According to r2SCAN+rVV10, Ge5KNi5Sr2 (P4/nmm, no. 129) has a cell volume of 487.5 Å³ and a number of atoms in the cell of 26.
According to PBE, CLuNbS (R3m, no. 160) has a volume of the unit cell (hexagonal axes, 12 atoms) of 180.0 Å³ and a volume per atom of 15.00 Å³.
According to r2SCAN, F6LiRb2Rh (Fm-3m, no. 225) has a unit-cell volume of 554.5 Å³, a number of formula units Z of 4 and a volume per atom of 13.86 Å³.
At the PBEsol level, Au4Co3CuIn4 (P2/m, no. 10) shows a unit cell volume (12 atoms) of 216.8 Å³.
At the HSE06+D3 level, NdZnSbO (P4/nmm) shows a unit cell volume (8 atoms) of 157.9 Å³.
According to r2SCAN, TaMnPt6 (P4/mmm) has a volume of the conventional unit cell of 122.5 Å³ and a number of formula units Z of 1.
According to SevenNet-l3i5 (machine-learned potential), AgAuCo5In5 (Cm, no. 8) has a volume of the conventional unit cell (Z = 2) of 447.3 Å³.
At the PBEsol level, CrIr3 (Pm-3m, no. 221) shows a unit cell volume of 53.82 Å³, a number of formula units Z of 1 and a volume per atom of 13.45 Å³.
At the MS0 level, O2Sb2Se (I4/mmm, no. 139) shows a cell volume V of 167.7 Å³, a number of atoms in the cell of 10 and a volume per atom of 16.77 Å³.
According to r2SCAN+U, K2N4NiO12 (Cc, no. 9) has a volume of the conventional unit cell (Z = 4) of 1059 Å³.
According to r2SCAN, MgSiSm (Pnma, no. 62) has a cell volume V of 269.8 Å³ and a number of formula units Z of 4.
At the r2SCAN level, FeO4Pt (P21/m, no. 11) shows a volume of the conventional unit cell of 125.6 Å³ and a number of atoms in the cell of 12.
At the r2SCAN level, half-Heusler MnPtSn (F-43m, no. 216) shows a cell volume of 239.0 Å³, a number of atoms in the cell of 12 and a volume per atom of 19.92 Å³.
At the PET-OMAD-S (machine-learned potential) level, Cs2Hg2Se3 (C2/m) shows a conventional cell volume of 484.2 Å³ and a number of atoms in the cell of 14.
At the LDA level, inverse perovskite Ba3OPb (Pm-3m, no. 221) shows a volume of the conventional unit cell (5 atoms) of 154.4 Å³ and a volume per atom of 30.87 Å³.
At the r2SCAN+rVV10 level, Bi16RhGe16Te47 (P1) shows a conventional cell volume (80 atoms) of 2663 Å³.
According to PET-OMAD-S (machine-learned potential), Al2S2Se (I41md, no. 109) has a unit cell volume (Z = 4) of 481.6 Å³.
At the r2SCAN level, Ge11Sn (C222, no. 21) shows a unit cell volume (24 atoms) of 570.9 Å³.
According to r2SCAN, Ga3Sc3Zn (Cmcm, no. 63) has a volume of the conventional unit cell (28 atoms) of 528.9 Å³ and a volume per atom of 18.89 Å³.
According to Stillinger-Weber (force field), Cd3SSe2TeZn (Cm, no. 8) has a conventional cell volume of 431.7 Å³, a number of formula units Z of 2 and a volume per atom of 26.98 Å³.
According to r2SCAN+U, Mg2NiO5Zn2 (R-3m, no. 166) has a volume of the unit cell (hexagonal axes, Z = 3) of 283.2 Å³ and a volume per atom of 9.440 Å³.
At the LDA level, MgAl2Se4 (I-42m) shows a cell volume (Z = 2) of 334.8 Å³.
According to MACE-MPA-0 (machine-learned potential), HfInRhRu (P42/mmc, no. 131) has a unit cell volume (Z = 2) of 134.6 Å³.
According to PBE, HfO6RuSr2 (C2/m, no. 12) has a volume of the unit cell (Z = 2) of 262.8 Å³ and a volume per atom of 13.14 Å³.
According to r2SCAN+rVV10, CdClSe (P2/m, no. 10) has a unit-cell volume (Z = 2) of 162.7 Å³.
At the PBEsol level, CuAu-I ordered As2GaIn shows a cell volume of 101.4 Å³ and a number of formula units Z of 1.
At the r2SCAN level, Al5Ni2Ti (P2/m, no. 10) shows a volume of the unit cell of 112.0 Å³, a number of atoms in the cell of 8 and a volume per atom of 14.00 Å³.
At the GFN1-xTB (tight binding) level, ordered WS0.5Se1.5 (P-6m2, no. 187) shows a unit cell volume of 220.0 Å³ and a number of atoms in the cell of 12.
At the r2SCAN level, MnP (manganese phosphide) (P-6m2, no. 187) shows a unit-cell volume (2 atoms) of 29.30 Å³.
According to r2SCAN, NaLiO (Pnma) has a cell volume (Z = 4) of 144.7 Å³ and a volume per atom of 12.06 Å³.
According to PET-OMat-S (machine-learned potential), Ag3In8Ni (C2, no. 5) has a volume of the conventional unit cell (Z = 2) of 531.8 Å³ and a volume per atom of 22.16 Å³.
At the PET-OMAD-S+D3(BJ) (machine-learned potential) level, N4Si2Zr (R3m, no. 160) shows a cell volume V (hexagonal axes) of 418.0 Å³ and a number of formula units Z of 6.